Task: estimate the DFT (r2SCAN) result for Pd5GeAs in P4/mmm.
Answer: states at the Fermi level 0.41 per eV per atom

Task: estimate the DFT (r2SCAN) result for cubic ZrCoIrAl in F-43m, cubic.
Answer: electrons per atom (filled shells, Zr 4d) 3.1, band centre from the Fermi level (filled shells, Zr 4d) -3.11 eV, electrons per atom (filled shells, Co 3d) 7.8, band centre from the Fermi level (filled shells, Co 3d) -2.16 eV, electrons per atom (filled shells, Ir 5d) 8.0 and band centre from the Fermi level (filled shells, Ir 5d) -3.33 eV

Q: What does hybrid DFT (HSE06) give for tetragonal UOsGa5 in P4/mmm, tetragonal?
A: The largest spin moment on one atom is 2.257 μB.

Q: What does DFT (r2SCAN) give for Mo2Fe5AlB2 in P4/mbm?
A: The electrons per atom (filled shells, Mo 4d) is 5.2, the band centre from the Fermi level (filled shells, Mo 4d) is -3.05 eV, the electrons per atom (filled shells, Fe 3d) is 6.9, the band centre from the Fermi level (filled shells, Fe 3d) is -2.30 eV, the electrons per atom (filled shells, Al 3p) is 2.4 and the band centre from the Fermi level (filled shells, Al 3p) is -3.91 eV.

Task: estimate the DFT (r2SCAN) result for tetragonal NiPt4Zn5 in P4/mmm, tetragonal.
Answer: states at the Fermi level 0.24 per eV per atom

Task: estimate the DFT (r2SCAN) result for orthorhombic Ag2Au4Ga in Cmmm, orthorhombic.
Answer: unscreened plasma energy of free electrons 5.98 eV, least unscreened plasma energy over polarisations 4.88 eV, plasmonic quality −ε1/ε2 at 633 nm 0.96, sunlight absorbed by an opaque piece 26 %, daylight through a 10 nm film 31 % and width of hyperbolic range 0.00 eV

Q: What does r²SCAN+U give for the (010) surface of triclinic SrNi2(PO4)2 in P-1, triclinic (outermost layer NiO, subsurface O, O, P and O, from the bulk band edges)?
A: The surface ionization energy is 6.9 eV.

Q: What does DFT (r2SCAN) give for Ca2AgSn in Fm-3m?
A: The calculated band gap with spin-orbit coupling is 0.00 eV.